Calculated properties

* Fe4Ni5 (I4/mmm): EAM (force field) volume of the conventional unit cell 202.5 Å³, number of atoms in the cell 18, volume per atom 11.25 Å³
* AgNCO (Cmcm): LDA (remark: doubtful: it relaxed to a cell whose proportions differ from the given one's by over 8%) volume of the conventional unit cell 227.1 Å³, number of atoms in the cell 16, volume per atom 14.20 Å³
* CsYCdSe3 (Cmcm): r2SCAN+D3 volume of the conventional unit cell (24 atoms) 748.1 Å³
* MgNiO3 (Pnma): r2SCAN+rVV10 volume of the conventional unit cell 174.0 Å³, number of atoms in the cell 20